DFT results

r2SCAN+rVV10 run on RbLiI2Br6 (P1) finished: density of states at the Fermi energy including spin-orbit interaction = 0.11 per eV per atom
r²SCAN run on tetragonal Ca3HfPd4 (P4/mmm, No. 123) finished: density of states at the Fermi energy including spin-orbit interaction = 0.45 per eV per atom
r²SCAN run on monoclinic TlAgAuS2 (P2/c, No. 13) finished: density of states at the Fermi energy including spin-orbit interaction = 0.43 per eV per atom
r²SCAN run on cubic ZrTiCoIr (F-43m, No. 216) finished: density of states at the Fermi energy including spin-orbit interaction = 0.60 per eV per atom, binding energy per atom relative to free atoms (SOC included) = 5.96 eV atom⁻¹
r²SCAN run on tetragonal Mg3Ag2Au (P4/mmm, No. 123) finished: density of states at the Fermi energy including spin-orbit interaction = 0.27 per eV per atom
r²SCAN run on rhombohedral Bi6O8F (R-3, No. 148) finished: density of states at the Fermi energy including spin-orbit interaction = 0.36 per eV per atom
r²SCAN run on orthorhombic La4IrSi3 (Pmm2, No. 25) finished: density of states at the Fermi energy including spin-orbit interaction = 0.72 per eV per atom, binding energy per atom relative to free atoms (SOC included) = 5.27 eV atom⁻¹
r²SCAN run on tetragonal ScTaRu2 (P4/mmm, No. 123) finished: density of states at the Fermi energy including spin-orbit interaction = 0.17 per eV per atom, binding energy per atom relative to free atoms (SOC included) = 6.61 eV atom⁻¹
r²SCAN run on tetragonal V3NiAu (I4mm, No. 107) finished: density of states at the Fermi energy including spin-orbit interaction = 0.81 per eV per atom
r²SCAN run on orthorhombic Au4Ge (Cmmm, No. 65) finished: density of states at the Fermi energy including spin-orbit interaction = 0.35 per eV per atom
r2SCAN+rVV10 run on monoclinic Tl3Pu2Br8 (C2/m, No. 12) finished: density of states at the Fermi energy including spin-orbit interaction = 0.40 per eV per atom
r2SCAN+rVV10 run on orthorhombic Ca4BiAsN (Cmcm, No. 63) finished: density of states at the Fermi energy including spin-orbit interaction = 0.43 per eV per atom
r²SCAN run on tetragonal RuTaO4 (I41md, No. 109) finished: density of states at the Fermi energy including spin-orbit interaction = 0.09 per eV per atom, binding energy per atom relative to free atoms (SOC included) = 6.38 eV atom⁻¹
r²SCAN run on tetragonal Hf2FeIr (P4/mmm, No. 123) finished: density of states at the Fermi energy including spin-orbit interaction = 0.45 per eV per atom, binding energy per atom relative to free atoms (SOC included) = 6.38 eV atom⁻¹
r²SCAN run on CoRh5Pt6 (Immm) finished: density of states at the Fermi energy including spin-orbit interaction = 1.27 per eV per atom, binding energy per atom relative to free atoms (SOC included) = 5.20 eV atom⁻¹
r²SCAN run on NiAu2Zn (P4mm) finished: density of states at the Fermi energy including spin-orbit interaction = 0.43 per eV per atom
r²SCAN run on orthorhombic AgPbCdO4 (Imma, No. 74) finished: density of states at the Fermi energy including spin-orbit interaction = 0.06 per eV per atom
r²SCAN run on monoclinic Pt3Ga5Ge (C2/c, No. 15) finished: density of states at the Fermi energy including spin-orbit interaction = 0.41 per eV per atom
r²SCAN run on SrLa8Ir5 (C2/m) finished: density of states at the Fermi energy including spin-orbit interaction = 0.74 per eV per atom
r²SCAN run on triclinic Ta3WMo8 (P1, No. 1) finished: density of states at the Fermi energy including spin-orbit interaction = 0.42 per eV per atom
r²SCAN run on orthorhombic CaAuSi (Imm2, No. 44) finished: density of states at the Fermi energy including spin-orbit interaction = 0.29 per eV per atom
r²SCAN run on orthorhombic Sc2AuSi3 (Fmmm, No. 69) finished: density of states at the Fermi energy including spin-orbit interaction = 0.33 per eV per atom
r2SCAN+rVV10 run on trigonal La4Pt2I3 (P-3m1, No. 164) finished: density of states at the Fermi energy including spin-orbit interaction = 0.79 per eV per atom
r2SCAN+rVV10 run on rhombohedral CrSnV3Te8 (R3m, No. 160) finished: density of states at the Fermi energy including spin-orbit interaction = 0.25 per eV per atom
r2SCAN+U+rVV10 run on TlCuPdCl5 (C2/c) finished: density of states at the Fermi energy including spin-orbit interaction = 0.18 per eV per atom
r²SCAN run on monoclinic Li2ZrSnSe4 (P2/m, No. 10) finished: density of states at the Fermi energy including spin-orbit interaction = 0.11 per eV per atom
r²SCAN run on MgSc3Hf2N6 (C2/m) finished: density of states at the Fermi energy including spin-orbit interaction = 0.13 per eV per atom, binding energy per atom relative to free atoms (SOC included) = 6.54 eV atom⁻¹
r²SCAN run on La2IrSn2 (C2/m) finished: density of states at the Fermi energy including spin-orbit interaction = 0.46 per eV per atom
r²SCAN run on tetragonal HfPdIn2 (P4/mmm, No. 123) finished: density of states at the Fermi energy including spin-orbit interaction = 0.33 per eV per atom
r²SCAN run on tetragonal Ru2HfSn (P4/mmm, No. 123) finished: density of states at the Fermi energy including spin-orbit interaction = 0.05 per eV per atom
r²SCAN run on cubic Zr6Ir7Al16 (Fm-3m, No. 225) finished: density of states at the Fermi energy including spin-orbit interaction = 0.35 per eV per atom, binding energy per atom relative to free atoms (SOC included) = 5.62 eV atom⁻¹
r²SCAN run on WP2 (Cmc21) finished: density of states at the Fermi energy including spin-orbit interaction = 0.18 per eV per atom, binding energy per atom relative to free atoms (SOC included) = 5.17 eV atom⁻¹